Computed values

Ta3Mo2Co in P4/mmm was studied in r2SCAN meta-GGA, where its volume of the conventional unit cell equals 94.98 Å³ and its number of formula units Z equals 1.
Within r2SCAN meta-GGA, T′-lanthanum cuprate in I4/mmm is found to have a unit-cell volume of 201.1 Å³ and a number of formula units Z of 2.
Within SevenNet-l3i5 (machine-learned potential), sodium cuprate(III) (NaCuO2) in Cmcm is found to have a volume of the conventional unit cell (16 atoms) of 220.5 Å³.
Within HSE06 hybrid DFT, sodium lanthanum sulfide (NaLaS2) in R-3m is found to have a unit cell volume (hexagonal axes, Z = 3) of 306.9 Å³.
ZnIn2Ga2As4Te in Cm was studied in r²SCAN+rVV10, where its conventional cell volume equals 514.6 Å³ and its number of atoms in the cell equals 20.
Within DFT-LDA, NbWO4 in F222 is found to have a unit-cell volume of 261.9 Å³ and a number of formula units Z of 4.
Ra3ScPo2S3 in P63/mcm was studied in r²SCAN+rVV10, where its cell volume V equals 604.6 Å³ and its number of atoms in the cell equals 18.
Within LC-ωPBE, LiNbPtHg in F-43m is found to have a conventional cell volume of 246.0 Å³ and a number of formula units Z of 4.
La6RhP2S3 in C2/m was studied in r²SCAN+rVV10, where its cell volume (Z = 2) equals 631.9 Å³ and its volume per atom equals 26.33 Å³.
Within PET-MAD-S 1.6 (machine-learned potential), Cs2N3Br in P4/mbm is found to have a unit cell volume of 332.3 Å³ and a number of formula units Z of 2.
Sr4InGa5Si2 in Imm2 was studied in HSE12s, where its unit cell volume equals 625.7 Å³ and its number of formula units Z equals 2.
SrNiIn4 in Pmma was studied in r2SCAN meta-GGA, where its cell volume V (Z = 2) equals 286.3 Å³ and its volume per atom equals 23.86 Å³.